Computed values

| compound | symmetry | theory | remark | total magnetic moment per formula unit [μB] |
|---|---|---|---|---|
| RhPd<sub>3</sub> | Pmmm | r2SCAN meta-GGA | doubtful; another spin order may be lower | 2.65 |
| CsRb<sub>2</sub>Cr<sub>3</sub>Se<sub>6</sub> | Cm | mBEEF | another spin order may be lower | 9.0 |
| Ti<sub>3</sub>Co<sub>2</sub>Cd | Fd-3m | r2SCAN meta-GGA | - | 0.00 |
| Ca6Rh2Au | Immm | r2SCAN meta-GGA | - | 0.43 |
| MnCrZrO7 | P-3 | r2SCAN+U+rVV10 | the magnetic order is undecided | 3.0 |
| ScNi<sub>2</sub>Si<sub>3</sub> | I4/mmm | r2SCAN meta-GGA | the magnetic order is undecided | 0.35 |
| yttrium gold telluride (Y5AuTe4) | I4/m | r2SCAN meta-GGA | - | 0.00 |
| MoTc<sub>2</sub>Al | Fm-3m | r2SCAN meta-GGA | - | 0.00 |
| LaMnCo | Imma | LDA (VWN) | another spin order may be lower | 3.04 |
| NaPdTl<sub>2</sub> | P4/mmm | r2SCAN meta-GGA | - | 0.00 |
| SmInS<sub>3</sub> | Pmc2<sub>1</sub> | HSE06 hybrid DFT | 4f moments left out | 0.00 |
| Sc<sub>17</sub>Zr<sub>18</sub>Re | C2 | DFT (PBEsol) | - | 0.00 |